Computed values

Cs₃Sr₂Cl₇ [I4/mmm, No. 139] by r²SCAN+rVV10 -> mean Bader charge (Cs) 0.89 e, mean Bader charge (Sr) 1.60 e, mean Bader charge (Cl) -0.84 e
Mg₁₆TaAl₁₂ [R3m, No. 160] by r²SCAN -> mean Bader charge (Mg) 1.38 e, mean Bader charge (Ta) -0.57 e, mean Bader charge (Al) -1.79 e
Hf2ZrPd4Si4 [Immm] by r²SCAN -> mean Bader charge (Hf) 1.71 e, mean Bader charge (Zr) 1.56 e, mean Bader charge (Pd) -0.96 e, mean Bader charge (Si) -0.28 e
Ba₂Ag₅Zn₃ [P4̄m2, No. 115] by r²SCAN -> mean Bader charge (Ba) 1.29 e, mean Bader charge (Ag) -0.41 e, mean Bader charge (Zn) -0.18 e
CuV2(P2O7)2 [P21/c] by r²SCAN+U -> mean Bader charge (Cu) 1.25 e, mean Bader charge (V) 2.10 e, mean Bader charge (P) 3.90 e, mean Bader charge (O) -1.50 e
MgIr₂Al [P4/mmm, No. 123] by r²SCAN -> mean Bader charge (Mg) 1.62 e, mean Bader charge (Ir) -1.94 e, mean Bader charge (Al) 2.26 e
NaBeB₃O₆ [Pna2₁, No. 33] by r²SCAN -> mean Bader charge (Na) 0.91 e, mean Bader charge (Be) 1.76 e, mean Bader charge (B) 2.42 e, mean Bader charge (O) -1.66 e
Dy₅Ni₂In₄ [Pbam, No. 55] by r²SCAN -> mean Bader charge (Dy) 1.34 e, mean Bader charge (Ni) -1.30 e, mean Bader charge (In) -1.03 e
PZT 80/20 [P1, No. 1] by r²SCAN -> mean Bader charge (Pb) 1.39 e, mean Bader charge (Zr) 2.65 e, mean Bader charge (Ti) 2.34 e, mean Bader charge (O) -1.33 e
MnCl2·4H2O [P21/c] by r²SCAN+U+rVV10 -> mean Bader charge (Mn) 1.57 e, mean Bader charge (O) -1.26 e, mean Bader charge (H) 0.63 e, mean Bader charge (Cl) -0.76 e
zinc-blende CuCl [F-43m] by r²SCAN -> mean Bader charge (Cu) 0.65 e, mean Bader charge (Cl) -0.65 e
BaNiRh₂ [R3̄m, No. 166] by r²SCAN -> mean Bader charge (Ba) 1.26 e, mean Bader charge (Ni) -0.13 e, mean Bader charge (Rh) -0.56 e
InGa₂Sn₂ [I4/mmm, No. 139] by r²SCAN -> mean Bader charge (In) 0.36 e, mean Bader charge (Ga) -0.14 e, mean Bader charge (Sn) -0.04 e
NaAgPo [P4/nmm] by r²SCAN+rVV10 -> mean Bader charge (Na) 0.83 e, mean Bader charge (Ag) 0.00 e, mean Bader charge (Po) -0.83 e
spinel CuZr₂S₄ by r²SCAN -> mean Bader charge (Cu) 0.61 e, mean Bader charge (Zr) 2.06 e, mean Bader charge (S) -1.18 e
CaPt₃Ga₆ [P2₁/m, No. 11] by r²SCAN -> mean Bader charge (Ca) 1.42 e, mean Bader charge (Pt) -1.37 e, mean Bader charge (Ga) 0.45 e
NaBi3O2(AsO4)2 [P1] by r²SCAN -> mean Bader charge (Na) 0.90 e, mean Bader charge (Bi) 2.02 e, mean Bader charge (As) 2.79 e, mean Bader charge (O) -1.25 e
P₂N₆H₁₀S [P2₁/c, No. 14] by r²SCAN+rVV10 -> mean Bader charge (P) 3.45 e, mean Bader charge (N) -1.72 e, mean Bader charge (H) 0.45 e, mean Bader charge (S) -1.06 e
Ag₂Ge₃Te₄ [C2/m, No. 12] by r²SCAN+rVV10 -> mean Bader charge (Ag) 0.14 e, mean Bader charge (Ge) 0.46 e, mean Bader charge (Te) -0.42 e
PdPt₆Sb₂ [Immm, No. 71] by r²SCAN -> mean Bader charge (Pd) 0.08 e, mean Bader charge (Pt) -0.35 e, mean Bader charge (Sb) 1.00 e
YMgZn2 [Fm-3m] by r²SCAN -> mean Bader charge (Y) 1.46 e, mean Bader charge (Mg) 1.51 e, mean Bader charge (Zn) -1.48 e
C15H19NO5 [P-1] by r²SCAN+rVV10 -> mean Bader charge (C) 0.20 e, mean Bader charge (H) 0.06 e, mean Bader charge (O) -0.90 e, mean Bader charge (N) 0.37 e
Yb₂HgO₄ [C2/m, No. 12] by r²SCAN -> mean Bader charge (Yb) 2.15 e, mean Bader charge (Hg) 0.86 e, mean Bader charge (O) -1.29 e
NbRhSe₄ [Pmn2₁, No. 31] by r²SCAN+rVV10 -> mean Bader charge (Rh) 0.19 e, mean Bader charge (Nb) 1.71 e, mean Bader charge (Se) -0.48 e
Rb₂WBr₄F₂ [C2/m, No. 12] by r²SCAN+U+rVV10 -> mean Bader charge (Rb) 0.87 e, mean Bader charge (W) 2.20 e, mean Bader charge (Br) -0.62 e, mean Bader charge (F) -0.74 e
KLuGe₂O₆ [C2/c, No. 15] by r²SCAN -> mean Bader charge (K) 0.85 e, mean Bader charge (Lu) 2.25 e, mean Bader charge (Ge) 2.49 e, mean Bader charge (O) -1.35 e
YPt2Au [I4/mmm] by r²SCAN -> mean Bader charge (Y) 1.81 e, mean Bader charge (Pt) -0.69 e, mean Bader charge (Au) -0.44 e
ZrFe₄Au [F4̄3m, No. 216] by r²SCAN -> mean Bader charge (Zr) 1.59 e, mean Bader charge (Fe) -0.14 e, mean Bader charge (Au) -1.02 e
CsZr₂Br₉ [P2/c, No. 13] by r²SCAN+rVV10 -> mean Bader charge (Cs) 0.87 e, mean Bader charge (Zr) 2.24 e, mean Bader charge (Br) -0.60 e
Ti3SnC [Cmcm] by r²SCAN -> mean Bader charge (Ti) 1.25 e, mean Bader charge (Sn) -1.51 e, mean Bader charge (C) -2.22 e
Ba₃NpPu₂O₉ [P3̄m1, No. 164] by r²SCAN+U -> mean Bader charge (Ba) 1.60 e, mean Bader charge (Np) 2.46 e, mean Bader charge (Pu) 2.39 e, mean Bader charge (O) -1.34 e
KTa₃O₆(TeO₃)₂ [Pbcm, No. 57] by r²SCAN -> mean Bader charge (K) 0.90 e, mean Bader charge (Ta) 3.06 e, mean Bader charge (Te) 2.44 e, mean Bader charge (O) -1.25 e